Calculated properties

Q: What does DFT-LDA give for UFe4Al8 in I4/mmm?
A: The unit-cell volume is 354.5 Å³, the number of atoms in the cell is 26 and the volume per atom is 13.63 Å³.

Q: What does DFT-LDA give for CdSnN2 in R-3m?
A: The unit-cell volume (hexagonal axes) is 150.5 Å³ and the number of atoms in the cell is 12.

Task: estimate the MACE-MPA-0 (machine-learned potential) result for GaAl$_{2}$N$_{3}$ in P3m1.
Answer: unit-cell volume 132.3 Å³, number of formula units Z 2 and volume per atom 11.02 Å³

Q: What does GGA-PBEsol give for pyrite-type RhTe$_{2}$?
A: The unit-cell volume is 265.6 Å³, the number of atoms in the cell is 12 and the volume per atom is 22.13 Å³.

Q: What does SevenNet-0 (machine-learned potential) give for Ag$_{3}$In$_{4}$ in C2/m?
A: The unit-cell volume is 342.3 Å³ and the number of atoms in the cell is 14.

Task: estimate the GGA-PBEsol result for Ga$_{7}$As$_{4}$Sb$_{3}$ in R3.
Answer: unit-cell volume (hexagonal axes, Z = 3) 1082 Å³

Task: estimate the rVV10 result for PbAt$_{2}$ in P6$_{3}$mc.
Answer: unit-cell volume 270.3 Å³ and number of atoms in the cell 6

Task: estimate the GGA-PBE result for MnPtAl$_{4}$ in I4/mmm.
Answer: unit-cell volume 201.2 Å³ and number of atoms in the cell 12

Task: estimate the HSE result for SbTe$_{5}$ in P2/m.
Answer: unit-cell volume 195.7 Å³, number of atoms in the cell 6 and volume per atom 32.62 Å³

Task: estimate the PET-OMAD-S (machine-learned potential) result for PbSi2C2Sn in Imm2.
Answer: unit-cell volume 204.7 Å³ and number of atoms in the cell 12

Task: estimate the r²SCAN result for Pr$_{2}$Ta$_{2}$O$_{7}$Cl$_{2}$ in C2/m.
Answer: unit-cell volume (26 atoms) 387.4 Å³

Q: What does r²SCAN give for TaMnSi$_{2}$ in Cmmm?
A: The unit-cell volume (Z = 12) is 639.8 Å³ and the volume per atom is 13.33 Å³.

Task: estimate the HSE result for CeRu2Si2 in #139.
Answer: unit-cell volume 173.0 Å³ and number of atoms in the cell 10

Q: What does r²SCAN give for Zr$_{4}$Co$_{4}$Si$_{7}$ in I4/mmm?
A: The unit-cell volume is 836.4 Å³ and the number of atoms in the cell is 60.

Q: What does EAM (force field) give for Ta5Mo in P2/m?
A: The unit-cell volume is 105.3 Å³ and the number of formula units Z is 1.

Q: What does optB88-vdW give for Hf2Ti2N4Br3Cl in Pm?
A: The unit-cell volume is 232.6 Å³ and the number of atoms in the cell is 12.